First-principles data

We ran PBE on rock-salt CaTe and found that its total magnetic moment is 0.00 μB per formula unit.